Computed values

Calculations on a zinc-on-vanadium antisite in brannerite-type ZnV$_2$O$_6$ in C2/m with r2SCAN with HSE06 band edges (remark: further charges may be stable) yield an emission width at 300 K (hole capture at charge -3) of 0.49 eV.
Calculations on KRbAg$_2$ZrTe$_4$ in P2 with SevenNet-l3i5 (machine-learned potential) yield a lowest optical phonon at the zone centre (negative if imaginary) of 25.13 cm⁻¹.
With GFN1-xTB (tight binding), we obtain for Ga$_3$BP$_4$ in P$\bar{4}$m2 (+0.75% biaxial strain parallel to (001)) a lowest optical phonon at the zone centre (negative if imaginary) of 74.22 cm⁻¹.
With hybrid DFT (HSE06), we obtain for oxygen-site hydrogen in a-Si$_{33.33}$O$_{66.67}$ (site-averaged) (remark: this method failed its lab check; a learned potential made the glass; HSE06 spreads holes too much in silica) an effective correlation energy U (charge 0) of 0.74 eV.
Calculations on NiCoFeF6 in P42nm with r2SCAN+U yield a bulk over shear modulus of 3.17, a longitudinal sound speed of 6.07 km/s, a transverse sound speed of 2.86 km/s, a mean sound speed of 3.22 km/s, a Debye temperature of 422 K and a minimum lattice thermal conductivity of 1.3 W/(m K).
Calculations on Ba$_2$InO$_3$Br in P4/nmm with DFT (r2SCAN) yield an elastic Debye temperature of 282.6 K.
With hybrid DFT (HSE06), we obtain for V on Hf's site in amorphous HfO2 (remark: this method missed its lab check; a learned potential made the glass) a standard deviation over sites of the vertical level above valence band (charge +1 to 0) of 0.34 eV, a standard deviation over sites of the vertical level above valence band (charge 0 to +1) of 0.28 eV, a standard deviation over sites of the vertical level above valence band (charge 0 to -1) of 0.36 eV, a standard deviation over sites of the vertical level above valence band (charge -1 to 0) of 0.34 eV and a standard deviation over sites of the vertical level above valence band (charge -2 to -1) of 0.40 eV.
With DFT (r2SCAN), we obtain for KCuInGaTe4 in I-4 a lowest optical phonon at the zone centre (negative if imaginary) of 17.87 cm⁻¹.